Calculated properties

Li2NbPO6 [No. 146]; LDA; cell volume V (hexagonal axes, Z = 3): 274.9 Å³
TiAl2 [No. 139]; r2SCAN; unit cell volume (Z = 2): 95.94 Å³
Ag2CuF6 [No. 14]; r2SCAN; volume of the unit cell (18 atoms): 243.2 Å³
Au10InSn [No. 12]; HSE06; cell volume V (Z = 2): 438.4 Å³
Li2PtGa [F-43m]; PBEsol; cell volume (Z = 4): 214.4 Å³; volume per atom: 13.40 Å³
Rb7Li5Cd3Mn2Fe2Se14 [No. 8]; r2SCAN+rVV10; cell volume (66 atoms): 1726 Å³; volume per atom: 26.15 Å³
Cs2ZnSeSO6 [No. 160]; PBE+D3(BJ); volume of the conventional unit cell (hexagonal axes): 583.4 Å³; number of atoms in the cell: 33; volume per atom: 17.68 Å³
Cu2O(SeO3) [No. 76]; r2SCAN+U; unit cell volume (28 atoms): 337.4 Å³
NbV2C2 [No. 166]; vdW-DF3-opt1; unit cell volume (hexagonal axes): 164.8 Å³; number of formula units Z: 3
Sc2BiO [No. 129]; r2SCAN+rVV10; volume of the unit cell: 148.2 Å³; number of atoms in the cell: 8
MgCuPI [P4/mmm]; PBE+D3; unit cell volume (Z = 1): 84.13 Å³; volume per atom: 21.03 Å³
TiRh4In3 [No. 139]; MACE-MPA-0 (machine-learned potential) (remark: doubtful: it relaxed to a cell whose proportions differ from the given one's by over 8%); unit cell volume: 264.0 Å³; number of formula units Z: 2